Simulation summary

[r2SCAN+rVV10] C6H11Cl13N2Zn6 (space group C2): formation energy from the elements = -0.79 eV atom⁻¹
[r²SCAN] Mn3Sm2Sb4S12 (space group P-1, no. 2): formation energy from the elements = -1.03 eV atom⁻¹